Calculated properties

cubic C (110) covered by TlF (100) by r²SCAN+rVV10 => shortest film–substrate distance 3.26 Å
RbPrSe2 (10-14) covered by SiO2 (101) (I-42d) by r²SCAN+rVV10 => shortest film–substrate distance 2.25 Å
hexagonal CdSe (11-20) covered by cubic C (110) by r²SCAN+rVV10 => shortest film–substrate distance 2.01 Å
Pm-3m TmIn3(110) on C2/m As2Te3(001) by r²SCAN+rVV10 => shortest film–substrate distance 2.70 Å, potential step due to the interface dipole -0.782 eV
YAlO3 (100) covered by VN (100) by r²SCAN+rVV10 => shortest film–substrate distance 2.00 Å, potential step due to the interface dipole 0.181 eV
Si3Ge (110) [diamond structure (100)] covered by ScSb (100) by r²SCAN+rVV10 => shortest film–substrate distance 2.59 Å, potential step due to the interface dipole -0.368 eV
LaOS (111) covered by Fe (110) by r²SCAN+rVV10 => shortest film–substrate distance 1.92 Å, potential step due to the interface dipole 2.23 eV
I4/mcm Ba3SiO5(112) on C2/c LiTa3O8(110) by r²SCAN+rVV10 => shortest film–substrate distance 1.90 Å, potential step due to the interface dipole -1.97 eV
hexagonal MoTe2 (0001) covered by SrTa4O11 (11-20) by r²SCAN+rVV10 => shortest film–substrate distance 2.96 Å
K2Te (111) covered by CuAl2 (110) by r²SCAN+rVV10 => shortest film–substrate distance 2.87 Å, potential step due to the interface dipole 2.10 eV
TlAgTe (001) covered by TaN (11-20) (P-6m2) by r²SCAN+rVV10 => shortest film–substrate distance 2.56 Å, potential step due to the interface dipole 0.374 eV
cubic C (110) covered by PbSe (110) by r²SCAN+rVV10 => shortest film–substrate distance 2.05 Å
P-6m2 WC(10-10) on P43212 Cu2S(101) by r²SCAN+rVV10 => shortest film–substrate distance 1.79 Å, potential step due to the interface dipole 0.87 eV
Sb2S3 (100) covered by cubic NbN (100) by r²SCAN+rVV10 => shortest film–substrate distance 2.50 Å, potential step due to the interface dipole -1.17 eV
cubic GaN (100) covered by Au (100) by r²SCAN+rVV10 => shortest film–substrate distance 2.13 Å, potential step due to the interface dipole -2.07 eV